{"compound": "BeHgMgTe₃", "space_group": "Imm2", "method": "HSE", "volume of the conventional unit cell [Å³]": 361.3, "number of formula units Z": 2, "volume per atom [Å³]": 30.11}
{"compound": "BeAg₂SnS₄", "space_group": "I-42m", "method": "HSE", "volume of the conventional unit cell (16 atoms) [Å³]": 339.6}
{"compound": "W₄Mo", "space_group": "Fmmm", "method": "r²SCAN", "volume of the conventional unit cell (20 atoms) [Å³]": 317.2}
{"compound": "FeSbF6", "space_group": "R-3", "method": "r2SCAN+U", "volume of the conventional unit cell (hexagonal axes) [Å³]": 359.3, "number of formula units Z": 3}
{"compound": "CaBe2Ge2-type LaNi₂As₂", "method": "GGA-PBE", "volume of the conventional unit cell (Z = 2) [Å³]": 173.2}
{"compound": "CrB-type HfNi", "method": "GGA-PBEsol", "volume of the conventional unit cell (8 atoms) [Å³]": 125.8}
{"compound": "ZrMoN₂", "space_group": "R-3m", "method": "GGA-PBE", "volume of the conventional unit cell (hexagonal axes) [Å³]": 133.2, "number of formula units Z": 3, "volume per atom [Å³]": 11.10}
{"compound": "Ca₂MgAg₃", "space_group": "P6₃/mmc", "method": "r²SCAN", "volume of the conventional unit cell [Å³]": 273.5, "number of atoms in the cell": 12, "volume per atom [Å³]": 22.79}